DFT results

We ran r2SCAN+rVV10 on C12H28O4P2Se4 (P-1) and found that its unit-cell volume is 532.0 Å³ and its number of atoms in the cell is 50.
When Ca2AsBr (No. 166) is calculated with DFT (r2SCAN), the unit-cell volume (hexagonal axes, Z = 3) is 339.4 Å³ and the volume per atom is 28.28 Å³.
When Ca2Al3 (No. 43) is calculated with DFT-PBEsol, the unit-cell volume is 952.3 Å³ and the number of formula units Z is 8.
When LiScAu2 (No. 225) is calculated with DFT (r2SCAN), the unit-cell volume (16 atoms) is 278.4 Å³.
We ran DFT (r2SCAN) on YFe2Co (No. 166) and found that its unit-cell volume (hexagonal axes) is 557.6 Å³ and its number of formula units Z is 9.
We ran DFT-PBEsol on InBPAs (R3m) and found that its unit-cell volume (hexagonal axes) is 230.0 Å³ and its number of formula units Z is 3.
We ran PET-OMAD-S+D3(BJ) (machine-learned potential) on AgI (No. 216) and found that its unit-cell volume (8 atoms) is 258.1 Å³.
We ran DFT (r2SCAN) on Mg3Y4Ru2 (No. 10) and found that its unit-cell volume (Z = 1) is 225.7 Å³.